Nb (niobium) (Im-3m) by HSE06 (remark: doubtful) → GH 22.20 GPa, Poisson's ratio from the Hill-averaged bulk and shear moduli 0.442, longitudinal wave velocity of the polycrystalline aggregate 4.962 km/s, vt (polycrystal) 1.598 km/s, ΘD (elastic) 207.7 K [experiment: shear modulus 37.5 GPa (bcc, polycrystal, 298 K), Poisson's ratio 0.397 (bcc), longitudinal speed of sound 5068 m/s (293 K), transverse speed of sound 2.092 km/s (293 K), Debye temperature 275 K (bcc, calorimetric, approximate)]
CdHgZn2S4 (I-4) by PET-OMAD-S (machine-learned potential) → GH 24.34 GPa, aggregate Young's modulus Y (VRH) 65.18 GPa, elastic tensor component C11 87.33 GPa, elastic tensor component C12 58.63 GPa, elastic tensor component C13 57.71 GPa, elastic tensor component C33 84.38 GPa
Cu7Pb (Fm-3m) by GFN1-xTB (tight binding) → GH 21.93 GPa, aggregate Young's modulus Y (VRH) 59.79 GPa, elastic tensor component C11 90.35 GPa, elastic tensor component C12 64.17 GPa, elastic tensor component C44 30.98 GPa, Poisson's ratio from the Hill-averaged bulk and shear moduli 0.363
In3Ga2AlAs6 (P3m1) by PET-MAD-S 1.6 (machine-learned potential) → GH 31.56 GPa, aggregate Young's modulus Y (VRH) 80.66 GPa, elastic tensor component C11 104.1 GPa, elastic tensor component C12 42.96 GPa, elastic tensor component C13 30.12 GPa, elastic tensor component C33 131.1 GPa
Cs3Rb2CuSbAs (R3m) by PET-OMat-S (machine-learned potential) → GH 8.13 GPa, aggregate Young's modulus Y (VRH) 20.47 GPa, elastic tensor component C11 26.20 GPa, elastic tensor component C12 10.48 GPa, elastic tensor component C13 4.96 GPa, elastic tensor component C33 34.65 GPa
FeCo3B2 (Fmm2) by PET-OMat-S (machine-learned potential) → GH 119.4 GPa, aggregate Young's modulus Y (VRH) 309.1 GPa, Poisson's ratio from the Hill-averaged bulk and shear moduli 0.294, longitudinal wave velocity of the polycrystalline aggregate 7.137 km/s, vt (polycrystal) 3.855 km/s, ΘD (elastic) 621.5 K
Cd2HgS3 (P3m1) by LDA → GH 17.52 GPa, aggregate Young's modulus Y (VRH) 48.19 GPa, elastic tensor component C11 94.56 GPa, elastic tensor component C12 53.14 GPa, elastic tensor component C13 46.92 GPa
cubic perovskite LaCuO3 by SevenNet-0 (machine-learned potential) → GH 74.05 GPa, aggregate Young's modulus Y (VRH) 195.0 GPa, elastic tensor component C11 290.7 GPa, elastic tensor component C12 120.8 GPa, elastic tensor component C44 67.56 GPa, Poisson's ratio from the Hill-averaged bulk and shear moduli 0.317
La4YAl3O12 (P-1) by MACE-MPA-0 (machine-learned potential) → GH 83.62 GPa, aggregate Young's modulus Y (VRH) 213.4 GPa, highest zone-center phonon frequency of the computed cell 703.3 cm-1, LaYO3–LaAlO3 mixing energy (Pnma endmembers as reference) 66.01 meV/atom, Poisson's ratio from the Hill-averaged bulk and shear moduli 0.276, longitudinal wave velocity of the polycrystalline aggregate 6.605 km/s
RhCu (Pm-3m) by PET-OMat-S (machine-learned potential) → GH 35.86 GPa, aggregate Young's modulus Y (VRH) 100.6 GPa, elastic tensor component C11 173.9 GPa, elastic tensor component C12 172.8 GPa, elastic tensor component C44 117.0 GPa, Poisson's ratio from the Hill-averaged bulk and shear moduli 0.403
FePd3Ag (Cmcm) by MACE-MPA-0 (machine-learned potential) → GH 51.28 GPa, aggregate Young's modulus Y (VRH) 138.0 GPa, Poisson's ratio from the Hill-averaged bulk and shear moduli 0.345, longitudinal wave velocity of the polycrystalline aggregate 4.552 km/s, vt (polycrystal) 2.213 km/s, ΘD (elastic) 298.1 K
Au2NiRhO4 (R-3m), 1 + 1 superlattice by PET-OMat-S (machine-learned potential) → GH 41.57 GPa, aggregate Young's modulus Y (VRH) 114.1 GPa, elastic tensor component C11 184.1 GPa, elastic tensor component C12 104.7 GPa, elastic tensor component C13 112.1 GPa, elastic tensor component C33 387.3 GPa
CsKS2 (P-62m) by PET-OMAD-S (machine-learned potential) → GH 9.26 GPa, aggregate Young's modulus Y (VRH) 23.68 GPa, elastic tensor component C11 27.78 GPa, elastic tensor component C12 14.30 GPa, elastic tensor component C13 12.61 GPa, elastic tensor component C33 25.63 GPa
SrCa3Cu4 (P3m1) by PET-OMAD-S (machine-learned potential) → GH 13.21 GPa, aggregate Young's modulus Y (VRH) 34.35 GPa, elastic tensor component C11 63.34 GPa, elastic tensor component C12 27.66 GPa, elastic tensor component C13 13.53 GPa, elastic tensor component C33 36.37 GPa
Bi2Se2Te (R3m) by r2SCAN+D3(BJ) → GH 20.24 GPa, aggregate Young's modulus Y (VRH) 50.36 GPa, total energy with respect to the Pm structure -30.03 meV/atom, Poisson's ratio from the Hill-averaged bulk and shear moduli 0.244
YRh2Ga3 (P6/mmm) by PET-MAD-S 1.6 (machine-learned potential) → GH 61.73 GPa, aggregate Young's modulus Y (VRH) 158.8 GPa, elastic tensor component C11 181.3 GPa, elastic tensor component C12 74.25 GPa, elastic tensor component C13 93.53 GPa, elastic tensor component C33 251.2 GPa